Computed values

## Ca2HfRh4As3 (P-4m2)
r2SCAN results
3d-projected local density of states at the Fermi level per eV per calcium atom: 0.24
5d-projected local density of states at the Fermi level per eV per hafnium atom: 0.61
4d-projected local density of states at the Fermi level per eV per rhodium atom: 0.35
4s-projected local density of states at the Fermi level per eV per arsenic atom: 0.028
4p-projected local density of states at the Fermi level per eV per arsenic atom: 0.27

## Cr2IrC (P63/mmc)
r2SCAN results
3d-projected local density of states at the Fermi level per eV per chromium atom: 0.86
5d-projected local density of states at the Fermi level per eV per iridium atom: 0.62
2p-projected local density of states at the Fermi level per eV per carbon atom: 0.18